DFT results

P2H (C2/m) | r²SCAN+rVV10 | bulk modulus K 22 GPa
ZrCoNi4 (F-43m), double counting: fixed, bands: r2scan, kelvin: 600 | r²SCAN+DMFT at 600 K with a fixed double counting | percentage of magnetic-ion-derived states at the poorer edge of the DMFT gap E_g, reported as 0 if E_g is zero or set by a wide band 0.00 % | mean persistent Co moment (DMFT) 1.58 Bohr magnetons
Ti2Si3C5 (P3m1) | MACE-MPA-0 (machine-learned potential) | bulk modulus K 180 GPa
Mg2Ni2In3 (C2/m) | DFT (r2SCAN) | elastic constant C11 118 GPa | elastic constant C12 50.5 GPa | elastic constant C13 49.8 GPa | elastic constant C22 121 GPa | elastic constant C23 68.8 GPa | elastic constant C33 140 GPa
Na3ScNp2S6 (C2/m) | DFT (r2SCAN) | formation energy -1.94 eV/atom
TiRu3B2 (P21/m) | DFT (r2SCAN) | calculated VBM–CBM gap 0.00 eV
Ag3ZrI2Cl6 (C2/m) | r²SCAN+rVV10 | volume per atom 26.7 Å³ per atom
ordered Ge0.5Si0.5S2 (I-4), H interstitial (H_i) | r²SCAN with HSE06 band edges (remark: further charges may be stable) | (+1/-1) CTL above the VBM 2.40 eV | (+1/-1) CTL below the CBM 1.17 eV
HfTa3Pt8 (Immm) | DFT (PBEsol) | isotropic aggregate V_S 2.060 km/s | Debye characteristic temperature from elastic data 273.1 K
Cs2Pt3Se4 (Fmmm), electron carriers | r²SCAN + SOC | thermopower S with 1e+18 carriers/cm³ at 600 K -718 uV/K | thermopower S with 1e+19 carriers/cm³ at 600 K -520 uV/K | thermopower S with 1e+20 carriers/cm³ at 600 K -322 uV/K | thermopower S with 1e+21 carriers/cm³ at 600 K -129 uV/K
TaNbCrMoC2 (P3m1), 2 + 2 superlattice | DFT (PBEsol) | volume per atom 12.3 Å³ per atom
PrErH2Cl4 (P-6m2), Cl vacancy, site 2h at 1/3 2/3 0.37 | hybrid DFT (HSE06) (remark: further charges may be stable; 4f levels left out) | (+1/0) CTL above the VBM 3.45 eV | (+1/0) CTL below the CBM 1.55 eV | (0/-1) CTL above the VBM 4.78 eV | (0/-1) CTL below the CBM 0.21 eV